Simulation summary

## R-3m RbHoSe2(10-11) on I-42d CuGaSe2(110)
r²SCAN+rVV10 with HSE06 band edges results
remark: 4f levels left out
valence band step from the substrate to the film: -0.308 eV
conduction band step from the substrate to the film: 0.892 eV

## Cr2Ni5Ru in Immm
r2SCAN meta-GGA results
mean imaginary part of the interband dielectric function from 800 to 2500 nm: 59

## Yb(OH)2Cl in P21/m
r²SCAN+rVV10 results
⟨V_Bader⟩(Yb): 12.2 Å³
⟨V_Bader⟩(O): 12.7 Å³
⟨V_Bader⟩(H): 2.1 Å³
⟨V_Bader⟩(Cl): 25.9 Å³

## amorphous Sb54Ge13Te33
r²SCAN+rVV10 results
remark: a learned potential made the glass
density: 5.942 g/cm3
Young modulus: 29.425 GPa
⟨CN⟩: 2.950
average distance between bonded atoms: 2.837 Å
energy of formation: 0.071 eV atom⁻¹